Simulation summary

We ran r2SCAN with HSE06 band edges on N on O's site in Ca3Ti2O7 in Cmc21 (site 8b at 0.08 0.04 0.24, in the growth that favours it most) (remark: further charges may be stable) and found that its formation energy in the +3 charge state with the Fermi level at the valence band maximum is -3.44 eV, its formation energy in the +2 charge state with the Fermi level at the valence band maximum is -1.44 eV, its formation energy in the +1 charge state with the Fermi level at the valence band maximum is 0.55 eV, its formation energy in the 0 charge state with the Fermi level at the valence band maximum is 2.38 eV and its formation energy in the -1 charge state with the Fermi level at the valence band maximum is 4.08 eV.
When a nitrogen vacancy in beta-NaFeO2-type magnesium silicon nitride (lattice site 4a (0.11 0.16 0.42), growth environment most favourable for its incorporation) is calculated with r2SCAN with HSE06 band edges, the formation energy in the -3 charge state with the Fermi level at the valence band maximum is 18.98 eV.
We ran r2SCAN with HSE06 band edges on N on O's site in Mg5(BO3)3F in Pnma (site 8d at 0.05 0.55 0.74, in the growth that favours it most) and found that its formation energy in the 0 charge state with the Fermi level at the valence band maximum is 2.78 eV and its formation energy in the -1 charge state with the Fermi level at the valence band maximum is 5.77 eV.
We ran r2SCAN with HSE06 band edges on Mg on Ga's site in α-Ga4GeO8 in C2/m (site 4i at 0.24 0 0.64, in the growth that favours it most) (remark: further charges may be stable) and found that its formation energy in the +1 charge state with the Fermi level at the valence band maximum is 2.03 eV, its formation energy in the 0 charge state with the Fermi level at the valence band maximum is 1.70 eV and its formation energy in the -1 charge state with the Fermi level at the valence band maximum is 3.11 eV.
We ran r2SCAN with HSE06 band edges on a nickel atom occupying a tin lattice site in Cu2CdSnSe3S in Cm, #8 (at the chemical potential limit most favorable to the defect) and found that its formation energy in the +1 charge state with the Fermi level at the valence band maximum is 1.58 eV, its formation energy in the 0 charge state with the Fermi level at the valence band maximum is 1.11 eV, its formation energy in the -1 charge state with the Fermi level at the valence band maximum is 1.47 eV and its formation energy in the -2 charge state with the Fermi level at the valence band maximum is 2.54 eV.
When O vacancy in Mg3TeO6 in R-3 (site 18f at 0.03 0.2 0.4, in the growth that favours it most) is calculated with r2SCAN with HSE06 band edges (remark: further charges may be stable), the formation energy in the +2 charge state with the Fermi level at the valence band maximum is -2.89 eV, the formation energy in the +1 charge state with the Fermi level at the valence band maximum is -0.59 eV and the formation energy in the 0 charge state with the Fermi level at the valence band maximum is 1.99 eV.
We ran r2SCAN+rVV10 with HSE06 band edges on an oxygen atom occupying a tellurium lattice site in altaite (lead telluride) (at the chemical potential limit most favorable to the defect) and found that its formation energy in the +2 charge state with the Fermi level at the valence band maximum is 1.79 eV, its formation energy in the 0 charge state with the Fermi level at the valence band maximum is 1.13 eV, its formation energy in the -1 charge state with the Fermi level at the valence band maximum is 2.40 eV and its formation energy in the -2 charge state with the Fermi level at the valence band maximum is 3.33 eV.
We ran r2SCAN with HSE06 band edges on a nitrogen atom occupying an oxygen lattice site in zinc orthostannate in Cmmm, #65 (Wyckoff position 4g (0.25, 0, 0), chemical potential limit giving the lowest defect formation energy) (remark: further charges may be stable) and found that its formation energy in the 0 charge state with the Fermi level at the valence band maximum is 3.06 eV and its formation energy in the -1 charge state with the Fermi level at the valence band maximum is 4.12 eV.
When a selenium vacancy in AgCuCdSiSe4 in I-4, #82 (at the chemical potential limit most favorable to the defect) is calculated with r2SCAN with HSE06 band edges, the formation energy in the +2 charge state with the Fermi level at the valence band maximum is 1.24 eV, the formation energy in the 0 charge state with the Fermi level at the valence band maximum is 1.76 eV, the formation energy in the -1 charge state with the Fermi level at the valence band maximum is 3.05 eV and the formation energy in the -2 charge state with the Fermi level at the valence band maximum is 4.70 eV.
When aluminum on the silicon site in Ca3Al2Si3O12 in Ia-3d, #230 (at the chemical potential limit most favorable to the defect) is calculated with r2SCAN with HSE06 band edges (remark: further charges may be stable), the formation energy in the 0 charge state with the Fermi level at the valence band maximum is 1.18 eV and the formation energy in the -1 charge state with the Fermi level at the valence band maximum is 2.92 eV.
We ran r2SCAN with HSE06 band edges on a chlorine atom occupying a sulfur lattice site in rock-salt cadmium sulphide (at the chemical potential limit most favorable to the defect) (remark: Its formation energy is below zero at every Fermi level, so either the crystal takes up this defect in bulk, or a competing phase that would limit it isn't listed) and found that its formation energy in the +1 charge state with the Fermi level at the valence band maximum is -1.35 eV and its formation energy in the 0 charge state with the Fermi level at the valence band maximum is -0.12 eV.
We ran r2SCAN+rVV10 with HSE06 band edges on hydrogen in an interstitial position in ilmenite-type TiSnO3 in R-3, #148 (at the chemical potential limit most favorable to the defect) (remark: further charges may be stable) and found that its formation energy in the -1 charge state with the Fermi level at the valence band maximum is 2.80 eV.